Calculated properties

GGA-PBEsol run on Ga6As5Sb in No. 156 finished: unit cell volume = 283.7 Å³, number of formula units Z = 1
PET-MAD-S 1.6 (machine-learned potential) run on K5PS4Cl2 in No. 38 finished: conventional cell volume (24 atoms) = 732.2 Å³
r²SCAN+rVV10 run on PtZrIrS5 in P2/m finished: cell volume = 1561 Å³, number of atoms in the cell = 80
GGA-PBE run on δ′-niobium nitride in No. 194 finished: unit cell volume = 42.92 Å³, number of formula units Z = 2, volume per atom = 10.73 Å³
LDA run on ZrWSi2 in P-6m2 finished: cell volume V (Z = 1) = 66.66 Å³
rev-vdW-DF2 run on gamma′-gallium selenide finished: unit cell volume (hexagonal axes, 12 atoms) = 300.1 Å³, volume per atom = 25.01 Å³
r²SCAN+rVV10 run on RbLa2F7 in No. 164 finished: unit cell volume (10 atoms) = 157.8 Å³, volume per atom = 15.78 Å³
r²SCAN+rVV10 run on B19 MoPt finished: unit-cell volume (Z = 2) = 59.96 Å³